DFT (PBEsol) gives LaTaO4 (P2/c) a lowest optical-branch frequency at the BZ center (negative for an imaginary mode) of 104.1 1/cm, an orientation-averaged linear thermal expansion coefficient αL(300 K) of 7.014 ppm/K, a Gruneisen gamma at 300 K of 1.268, an isobaric heat capacity at 300 K of 118.02 J/(mol K) and an entropy at 298.15 K of 126.30 J/(mol K). Experimentally, LaTaO4 (layered perovskite) has a linear thermal expansion coefficient of 5.33 10⁻⁶/K (dilatometry).